Computed values

Q: What does r²SCAN give for tetragonal VMo2P (I-42m, tetragonal)?
A: The density is 8.16 g/cm³, the cohesive energy is 5.34 eV/atom and the states at Fermi level is 0.478 per eV per atom.

Q: What does r²SCAN give for orthorhombic Na2SiAs2 (Ibam, orthorhombic)?
A: The density is 3.11 g/cm³ and the cohesive energy is 2.99 eV/atom.

Task: estimate the r²SCAN result for trigonal BaBNF2 (P321, trigonal).
Answer: density 4.20 g/cm³ and cohesive energy 5.98 eV/atom

Q: What does r²SCAN give for trigonal CaMg2P2 (P-3m1, trigonal)?
A: The density is 2.32 g/cm³ and the cohesive energy is 3.60 eV/atom.

Q: What does PBEsol give for tetragonal NaSn (P4/mmm, tetragonal)?
A: The density is 4.659 g/cm³, the mean distance to the nearest neighbour is 3.185 Å, the lattice constant a is 3.185 Å, the lattice constant c is 4.978 Å and the mean distance from the Sn site to its 12 nearest neighbours is 3.300 Å.

Q: What does r²SCAN give for rhombohedral CeLu2Sc2Al5 (R-3m, rhombohedral)?
A: The density is 5.56 g/cm³, the cohesive energy is 4.26 eV/atom and the states at Fermi level is 0.39 per eV per atom.

Task: estimate the r²SCAN result for orthorhombic CuFeO(AsO4) (Pnma, orthorhombic).
Answer: density 4.83 g/cm³, energy above competing phases 7 meV/atom and cohesive energy 4.50 eV/atom

Task: estimate the r²SCAN result for La2MgBi4 (P-4m2).
Answer: density 8.14 g/cm³, energy above competing phases 26 meV/atom, cohesive energy 3.47 eV/atom and states at Fermi level 0.29 per eV per atom

Q: What does r²SCAN give for cubic YMgAg2 (Fm-3m, cubic) (treated as non-magnetic)?
A: The density is 6.47 g/cm³, the cohesive energy is 3.19 eV/atom and the states at Fermi level is 0.654 per eV per atom.

Q: What does r²SCAN give for hexagonal Ba2CaF6 (P-62m, hexagonal)?
A: The density is 5.07 g/cm³, the energy above competing phases is 60 meV/atom and the cohesive energy is 5.41 eV/atom.

Task: estimate the r²SCAN result for trigonal AgScTi2Te6 (P-31m, trigonal).
Answer: density 6.05 g/cm³, energy above competing phases 24 meV/atom, cohesive energy 3.83 eV/atom and states at Fermi level 0.25 per eV per atom

Task: estimate the PBE result for double perovskite La2MgZrO6.
Answer: density 6.00 g/cm³, energy above competing phases 17 meV/atom and cohesive energy 6.79 eV/atom